DFT results

At the DFT (r2SCAN) level, CdBeS2 (P-4m2) shows a hole effective mass in the ab plane of 0.76 m_e and a hole mass parallel to the c-axis of 0.86 m_e. According to hybrid DFT (HSE06), Cu₂ZrSeS₂ (C2/m) has a theoretical band gap of 1.25 eV. According to r2SCAN+U, NaPuVCl₆ (P3̄1c) has a minimum V–Cl interatomic distance of 2.51 angstrom, a minimum Pu–Cl interatomic distance of 2.74 angstrom and a minimum Na–Cl interatomic distance of 2.85 angstrom. According to DFT (LDA), purple plague (AuAl₂) has an electronic DOS in a window of about ±0.2 eV centered on the Fermi energy of 0.301 states/eV per atom and an average electron speed at the Fermi level of 10.96 10⁵ m/s. According to r2SCAN+rVV10, the (101̄) surface of CrTi₂S₆ (C2/m) (S termination above S, Cr and S and, on the other side, S termination above S, Ti and S) has a mean surface energy γ of 0.40 J m-2 and an isotropic part of the mean tensile surface stress of 0.2 N/m. According to DFT (r2SCAN), the Si 2p core level of CaNi2Si2 (I4/mmm) (reference: silicon, in space group 227) has a binding energy relative to the Fermi level of 98.39 eV, a binding energy shift ΔEB of -0.40 eV, an initial-state contribution to the binding energy shift of 0.00 eV and a screening contribution to the core-level shift of -0.40 eV. At the DFT (r2SCAN) level, KGeSb (P6₃mc) shows an E_form of -0.34 eV per atom. According to r2SCAN+rVV10, hexagonal Re(101̄0)/tetragonal FeSn₂(110) has a work of separation (WoS) of 3.57 J m-2, a shortest film–substrate distance of 2.60 angstrom and a work function difference (Re minus FeSn₂) of 0.345 eV. According to DFT (r2SCAN), MnCr2GeSe6 (R3) has a theoretical minimum direct band gap of 0.41 eV. At the DFT (r2SCAN) level, AcAgF₄ (P4/mmm) shows an ab-plane effective electron mass of 0.52 m_e and an electron m* (∥ c) of 0.54 m_e. At the r2SCAN with HSE06 band edges level, an Au₂Ga contact on Si(111) (remark: this method failed its lab check) shows a Schottky barrier to the conduction band of 0.80 eV and a Schottky barrier to the valence band of 0.31 eV. According to r2SCAN+rVV10, amorphous Hf₀.₅Y₀.₂₆Si₀.₂₄Ox (remark: a learned potential made the glass) has an electronic dielectric constant εel of 3.73 and an εs of 15.6. According to DFT (r2SCAN), ZrTaCo4 (F-43m) has a saturation magnetisation μ_0M_s of 0.72 T and a spin polarization of the density of states at the Fermi level of 45 %. According to r2SCAN+DMFT at 600 K with a fixed double counting, Hf₆Nb₂Mn₁₁ (P6̄m2) (double counting: fixed, bands: r2scan, kelvin: 600) has a smaller of the magnetic-ion shares of the valence and conduction band edge states in DMFT, taken as 0 when no gap exists or a wide band sets it of 0.00 %. According to r2SCAN+rVV10, Tl₂NpGeSe₄ (P2/m) has a net magnetization of 0.00 μB per atom. According to DFT (r2SCAN), the (010) surface of TiNb₂O₇ (Cm) (TiNb₂O₇ termination above TiNb₂O₇) has a change in distance of the outermost Nb atoms from the slab midplane on relaxation of -0.02 angstrom.